Simulation summary

ThCu2In (Fm-3m) by anisotropic Eliashberg theory in r2SCAN => superconducting temperature by anisotropic Eliashberg theory in r2SCAN 0.9 K
TiFe4Al (F-43m) by r²SCAN (remark: metallic, and in good metals electrons carry most of the heat) => bulk over shear modulus 1.69, longitudinal sound speed 6.54 km/s, transverse sound speed 3.76 km/s, mean sound speed 4.18 km/s, Debye temperature 533 K, minimum lattice thermal conductivity 1.4 W/(m K)
cubic silicon(110)/cubic SiC2N4(110) interface by r2SCAN+rVV10 with HSE06 band edges => valence offset (film less substrate) 2.30 eV, conduction offset (film less substrate) -2.15 eV
Hf4CuInN2 (P-6m2) by r²SCAN => permittivity at 633 nm (ε1) -2.0, permittivity at 633 nm (ε2) 18
NbCrGaC (P-6m2) by r²SCAN (remark: metallic, and in good metals electrons carry most of the heat) => bulk over shear modulus 1.94, longitudinal sound speed 6.37 km/s, transverse sound speed 3.52 km/s, mean sound speed 3.92 km/s, Debye temperature 495 K, minimum lattice thermal conductivity 1.3 W/(m K)
NbMo2PtTe8 (P2/m) by LDA (remark: doubtful: it includes the strain energy of another functional's geometry) => energy of formation -0.14 eV per atom
Ca3SiO (Imma) by r2SCAN with spin–orbit coupling (remark: The undoped crystal's own electrons and holes change the coefficient by 10 μV/K or more up to 10¹⁸ per cm³ at 600 K and up to 10¹⁹ at 900 K, and the second set's often at heavier doping and lower temperature too. Those values hang on the gap, and on giving electrons and holes the same relaxation time. r2SCAN usually makes a gap too narrow. HSE06 gives these bands a gap of 0.58 eV) => undoped carriers of each sign (300 K) 1.3e+16 per cm³, undoped carriers of each sign (600 K) 9.3e+17 per cm³, undoped carriers of each sign (900 K) 5.6e+18 per cm³
Sr2Ag6Al3 (R-3c) by r²SCAN => electrons per atom (filled shells, Ag 4d) 9.8, band centre from the Fermi level (filled shells, Ag 4d) -5.24 eV, electrons per atom (filled shells, Al 3p) 2.8, band centre from the Fermi level (filled shells, Al 3p) -2.86 eV
TiTa3Ge2C2 (P3m1) by r²SCAN => states at the Fermi level 0.45 per eV per atom
Ga2CrS4 (P-1), 300 K by r2SCAN+rVV10 => median speed (heat carriers along the worst direction) 1.8 km/s, median lifetime (heat carriers along the worst direction) 98 ps
ScNb5C3 (C2/m) by r²SCAN => states at the Fermi level 0.40 per eV per atom
Li2Sn(OH)6·2H2O (P2_1/c) by r2SCAN+rVV10 shifted to the HSE06 gap => refractive index at long wavelengths 1.57, electronic permittivity 2.48, refractive index at 589 nm 1.59, birefringence at long wavelengths 0.017, birefringence at 589 nm 0.018, Abbe number 68
AlGa (Cmcm) by SG4 => lowest optical phonon at the zone centre (negative if imaginary) -65.18 cm⁻¹
schafarzikite (FeSb2O4) by rev-vdW-DF2 => spin moment of Fe 3.31 μB [experiment: ordered moment = 3.8 μB (for Fe, 4.2 K)]
BaMoO3 (P6_3/mmc), Sc dopant on a Mo site, site fraction 1/8 by BEEF-vdW (remark: doubtful: it includes the strain energy of another functional's geometry) => substitution energy -4.23 eV
In3NP2 (P3m1) by PET-OMat-S (machine-learned potential) => volume 22.8 Å³ per atom
2H-VS2 (P63/mmc) by r2SCAN+rVV10 shifted to the HSE06 gap => calculated onset above band gap 0.24 eV, onset of direct absorption at 10 per μm 1.27 eV, direct absorption at 589 nm 22 per μm, efficiency of an ideal solar cell 0.5 μm thick by direct absorption 17.3 %
RbFe(SeO4)2 (P321) by r2SCAN+U => mean electron mass 40.00 electron masses
Ca2GaSn4 (I4/mmm) by r²SCAN => states at the Fermi level per eV per atom of its element (Ca 3d) 0.36, states at the Fermi level per eV per atom of its element (Ga 4s) 0.23, states at the Fermi level per eV per atom of its element (Ga 4p) 0.097, states at the Fermi level per eV per atom of its element (Sn 5s) 0.045, states at the Fermi level per eV per atom of its element (Sn 5p) 0.56
CoAl2Cl8 (C2/c) by r2SCAN+U+rVV10 => hole mass (at 7° from the normal to the ab plane) 4.2 m_e, hole mass (along b) 6.5 m_e, hole mass (at 7° from a) 11 m_e
α-SnS (Pnma), at 300 K by r2SCAN+rVV10 => lattice thermal conductivity within one 100 nm grain (a) 1.1 W/(m K), lattice thermal conductivity within one 100 nm grain (b) 3.2 W/(m K), lattice thermal conductivity within one 100 nm grain (c) 1.7 W/(m K)
Mg2FeAsO6 (R3) by r2SCAN+U => spontaneous polarisation 80.7 μC/cm², switching barrier upper bound 84.6 meV/atom, polar well depth upper bound 57.3 meV/atom, ideal switching field upper bound 54.2 MV/cm, non-polar reference's energy above the crystal 57.3 meV/atom
HfGeTe3 (Pnma), (103) surface by r2SCAN+rVV10 => surface energy 0.20 J/m²
LaPd2Ag (Pmmn) by r²SCAN => colour CIELAB (L*) 72, colour CIELAB (a*) 0.00, colour CIELAB (b*) 1, colour CIELAB (C*) 1